BaSrZrTiO₆ (F4̄3m, cubic)
functional: PBE+U
unit cell volume (40 atoms): 548.2 Å³
volume per atom: 13.70 Å³

Sn₃SeTe₂ (C2/m, monoclinic)
functional: PET-OMat-S (machine-learned potential)
unit cell volume (24 atoms): 746.3 Å³
volume per atom: 31.09 Å³